Computed values

compound; symmetry; functional; result
barium pyroborate (Ba2B2O5); P-1, #2; r2SCAN meta-GGA; "electron effective mass at 6° from the normal to the ac plane 0.50 m0; conduction-band effective mass 22° off the bc-plane normal 0.60 m0; electron mass 6° off the [101] direction 0.63 m0"
InSCl; P21/c, #14; r²SCAN+rVV10; "effective mass mn* for electrons 4° away from the a axis 0.41 m0; me* perpendicular to that axis 0.35 m0"